Simulation summary

r2SCAN gives B2 Ni1 W2 in #71 a mass per unit volume of 14.56 g/cm^3, an E_compound − E_competing phases of -35 meV/atom, a cohesive energy of the solid of 7.04 eV atom⁻¹ and a density of states at the Fermi level of 0.29 per eV per atom.